DFT results

With r2SCAN+rVV10, we obtain for triclinic C10H12AgN7O3 [P-1] an energy spacing of the two uppermost valence bands of 0.07 eV.